First-principles data

tetragonal In₄La₃Sc (P4/mmm, no. 123) by DFT-r2SCAN => principal component of the electric field gradient at the scandium site 0.84 ×10²¹ V/m², EFG asymmetry (Sc) 0.00, absolute value of eQV_zz/h at the scandium nucleus 4.45 MHz, Sc NQR frequency ν_NQR (highest line) 0.953 MHz
tetragonal Cu₂IrZn (I-4m2, no. 119) by DFT-r2SCAN => principal component of the electric field gradient at the zinc site -2.19 ×10²¹ V/m², EFG asymmetry (Zn) 0.00, absolute value of eQV_zz/h at the zinc nucleus 6.47 MHz, Zn NQR frequency ν_NQR (highest line) 1.94 MHz
SrMgIn2 (Pnma) by DFT-r2SCAN => principal component of the electric field gradient at the strontium site 2.25 ×10²¹ V/m², EFG asymmetry (Sr) 0.40, absolute value of eQV_zz/h at the strontium nucleus 16.6 MHz, Sr NQR frequency ν_NQR (highest line) 2.72 MHz, principal component of the electric field gradient at the magnesium site 0.63 ×10²¹ V/m², EFG asymmetry (Mg) 0.36
hexagonal In₃Ir₂Mg₃ (P-62m, no. 189) by DFT-r2SCAN => principal component of the electric field gradient at the magnesium site 2.49 ×10²¹ V/m², EFG asymmetry (Mg) 0.65, absolute value of eQV_zz/h at the magnesium nucleus 12.0 MHz, Mg NQR frequency ν_NQR (highest line) 3.36 MHz, principal component of the electric field gradient at the indium site 11.3 ×10²¹ V/m², EFG asymmetry (In) 0.93
monoclinic AgAl₂GaZn (P2₁/m, no. 11) by DFT-r2SCAN => principal component of the electric field gradient at the silver site -3.17 ×10²¹ V/m², EFG asymmetry (Ag) 0.21, principal component of the electric field gradient at the zinc site 2.65 ×10²¹ V/m², EFG asymmetry (Zn) 0.46, absolute value of eQV_zz/h at the zinc nucleus 7.81 MHz, Zn NQR frequency ν_NQR (highest line) 2.26 MHz
Pd5AlI2 (I4/mmm) by r2SCAN+rVV10 => principal component of the electric field gradient at the aluminum site -0.54 ×10²¹ V/m², EFG asymmetry (Al) 0.00, absolute value of eQV_zz/h at the aluminum nucleus 1.91 MHz, Al NQR frequency ν_NQR (highest line) 0.572 MHz, principal component of the electric field gradient at the iodine site 21.9 ×10²¹ V/m², EFG asymmetry (I) 0.00
triclinic C₁₀H₁₄Cl₂CoN₂O₂ (P-1, no. 2) by r2SCAN+rVV10 => principal component of the electric field gradient at the nitrogen site -6.71 ×10²¹ V/m², EFG asymmetry (N) 0.18, absolute value of eQV_zz/h at the nitrogen nucleus 3.32 MHz, N NQR frequency ν_NQR (highest line) 2.64 MHz, principal component of the electric field gradient at the cobalt site -11.6 ×10²¹ V/m², EFG asymmetry (Co) 0.63
Ni2Zn3Sn2 (P63/mmc) by DFT-r2SCAN => principal component of the electric field gradient at the tin site -0.41 ×10²¹ V/m², EFG asymmetry (Sn) 0.00
orthorhombic Ni₂Pt₅Ta (Pbam, no. 55) by DFT-r2SCAN => principal component of the electric field gradient at the tantalum site -13.6 ×10²¹ V/m², EFG asymmetry (Ta) 0.60, absolute value of eQV_zz/h at the tantalum nucleus 1040 MHz, Ta NQR frequency ν_NQR (highest line) 214 MHz, principal component of the electric field gradient at the nickel site 1.49 ×10²¹ V/m², EFG asymmetry (Ni) 0.75
monoclinic Ac₂CeRb₃Se₆ (C2/m, no. 12) by r2SCAN+rVV10 => principal component of the electric field gradient at the actinium site 11.7 ×10²¹ V/m², EFG asymmetry (Ac) 0.01
monoclinic F₆MnSn₂ (C2/c, no. 15) by r2SCAN+U => principal component of the electric field gradient at the manganese site -3.27 ×10²¹ V/m², EFG asymmetry (Mn) 0.86, absolute value of eQV_zz/h at the manganese nucleus 26.1 MHz, Mn NQR frequency ν_NQR (highest line) 7.06 MHz, principal component of the electric field gradient at the tin site -25.1 ×10²¹ V/m², EFG asymmetry (Sn) 0.17
Zr2RhGa (P21/m) by DFT-r2SCAN => principal component of the electric field gradient at the rhodium site 9.87 ×10²¹ V/m², EFG asymmetry (Rh) 0.04, principal component of the electric field gradient at the gallium site 7.30 ×10²¹ V/m², EFG asymmetry (Ga) 0.31, absolute value of eQV_zz/h at the gallium nucleus 30.2 MHz, Ga NQR frequency ν_NQR (highest line) 15.3 MHz